Calculated properties

compound & space group & system & theory & remark & result & observed \\
\hline
Pd5Ga3 & Pbam & - & DFT-r2SCAN & - & interband ε2 (3 eV) 10; interband ε2 (5 eV) 7.2 & - \\
Tl(H$_{2}$)(SH) & Pmc2$_{1}$, No. 26 & - & r²SCAN+rVV10 & - & hole density of states mass 1.1 m_e; effective density of valence states at 300 K 2.8e+19 per cm³; distance to the next valence band 0.35 eV & - \\
C8H10K4O13 & C2 & - & r²SCAN+rVV10 & - & elastic constant (C44) 10.0 GPa; elastic constant (C55) 11.4 GPa; elastic constant (C66) 4.9 GPa; elastic constant (C15) -7.7 GPa; elastic constant (C25) 0.2 GPa; elastic constant (C35) -2.8 GPa & - \\
tantalum oxynitride & C2/m, No. 12 & neutral vacancy on the N sublattice, Wyckoff position 4i (0.26, 0, 0.15), N-rich limit & DFT-r2SCAN & - & unrelaxed formation energy 4.13 eV & - \\
Tl$_{2}$AgSb & Amm2, No. 38 & P = 1 GPa & DFT-r2SCAN & - & volume 28.3 Å³/atom & - \\
AlPuF$_{6}$ & Fm-3m, No. 225 & - & DFT-r2SCAN & - & site moments (Pu) 4.39 μB & - \\
K$_{2}$Pd$_{2}$Sn & P-3m1, No. 164 & - & r²SCAN+rVV10 & - & shear modulus 6 GPa; Young's modulus 15 GPa & - \\
Cd$_{2}$Mn$_{2}$SeTe$_{3}$ & P3m1, No. 156 & - & DFT-r2SCAN & - & formation energy -0.62 eV/atom & - \\
sillenite bismuth silicon oxide & - & substitutional Sn impurity at the Bi site, in the growth limit that most favours this defect & r²SCAN with HSE06 band edges & - & formation energy with Fermi level in mid gap 1.49 eV & - \\
α-divanadium carbide & - & - & DFT-r2SCAN & - & colour CIELAB (L*) 80; colour CIELAB (a*) 1; colour CIELAB (b*) 3; colour CIELAB (C*) 3 & - \\
magnesium polonide & P6$_{3}$mc, No. 186 & - & perturbation theory (r²SCAN) & - & electronic permittivity, as AMSET was given it 6.0 & - \\
LaNiO3 & R-3c & - & r²SCAN+U & - & thermal pressure at 300 K (a) 4.3 MPa/K; thermal pressure at 300 K (b) 4.3 MPa/K; thermal pressure at 300 K (c) 7.2 MPa/K & - \\
LiSrN & P4$_{2}$/mmc, No. 131 & - & DFT-r2SCAN & - & strongest infrared line 259 cm-1; strongest infrared line's intensity 472 km/mol; total infrared intensity 2107 km/mol; highest polar longitudinal frequency 647 cm-1 & - \\
langasite-type La$_{3}$Ga$_{5}$ZrO$_{14}$ & - & n-type carriers & r²SCAN with spin–orbit coupling & - & Seebeck coefficient at 600 K (doping 1e+18 per cm³) -487 μV/K; Seebeck coefficient at 600 K (doping 1e+19 per cm³) -292 μV/K; Seebeck coefficient at 600 K (doping 1e+20 per cm³) -120 μV/K & - \\
non-crystalline Zn-Ge-Sn-O (cation ratio Zn:Ge:Sn = 54:30:16) & - & - & r²SCAN+rVV10 & a learned potential made the glass; this method failed its lab check; its conductivities tend to be low & Allen-Feldman thermal conductivity (100 K) 0.432 W/(m K); Allen-Feldman thermal conductivity (150 K) 0.556 W/(m K); Allen-Feldman thermal conductivity (200 K) 0.637 W/(m K); Allen-Feldman thermal conductivity (250 K) 0.692 W/(m K); Allen-Feldman thermal conductivity (400 K) 0.777 W/(m K); Allen-Feldman thermal conductivity (500 K) 0.804 W/(m K) & - \\
Ca$_{2}$AgAuBi$_{2}$ & Pm, No. 6 & - & r²SCAN+rVV10 & - & states at Fermi level with spin-orbit coupling 0.08 per eV per atom & - \\
AgSnSb & P3m1 & - & PET-OMAD-S (machine-learned potential) & - & volume 24.3 Å³/atom & - \\
CsRbLi$_{2}$Te$_{2}$ & P4mm, No. 99 & - & MACE-MPA-0 (machine-learned potential) & - & bulk modulus 16 GPa & - \\
cubic K3Sb & Fm-3m & interstitial H, in the growth that favours it most & r²SCAN+rVV10 with HSE06 band edges & - & formation energy with Fermi level at valence band top (charge +1) 0.32 eV; formation energy with Fermi level at valence band top (charge -1) 2.34 eV & - \\
MoNi$_{4}$ & R-3m, No. 166 & - & DFT-PBEsol & - & density of states within about 0.2 eV of the Fermi level 1.604 states/eV per atom; spin polarisation near the Fermi level -53.71 %; shear modulus (Hill average) 73.94 GPa; Young's modulus (Hill average) 200.0 GPa; elastic constant C11 337.2 GPa; elastic constant C12 209.7 GPa & Ni0.8Mo0.2 (alloy, Fm-3m): Young's modulus 189 GPa (film, electrodeposited, 29 wt% Mo, about 6 nm grains, nanoindentation) \\
AlB2-type TiB2 & P6/mmm & As substituting for Ti, 1 in 8 & DFT-HSE06 & - & density of states within about 0.4 eV of the Fermi level 0.119 states/eV per atom & - \\
Zr$_{6}$Bi$_{2}$As & P-62m, No. 189 & - & DFT-r2SCAN & metallic, and in good metals electrons carry most of the heat & bulk over shear modulus 2.33; longitudinal sound speed 4.55 km/s; transverse sound speed 2.38 km/s; mean sound speed 2.66 km/s; Debye temperature 280 K; minimum lattice thermal conductivity 0.65 W/(m K) & - \\
La$_{2}$Ru$_{3}$Ge$_{5}$ & Ibam, No. 72 & - & DFT-r2SCAN & - & permittivity at 633 nm (ε1) 6.8; permittivity at 633 nm (ε2) 18 & - \\
Ca$_{4}$Mn$_{3}$TiO$_{10}$ & P1, No. 1 & - & r²SCAN+U & - & nearest neighbours (Ti–O) 1.77 Å; nearest neighbours (Mn–O) 1.90 Å; nearest neighbours (Ca–O) 2.29 Å & - \\